- rosiaite-type CaSb2O6, -3% biaxial strain in the (0001) plane: GGA-PBEsol lattice strain perpendicular to the (0001) planes 3.183 %
- ordered In0.5Al0.5P0.5As0.5 [R3m], -0.5% biaxial strain in the (0001) plane: r²SCAN lattice strain perpendicular to the (0001) planes 0.270 %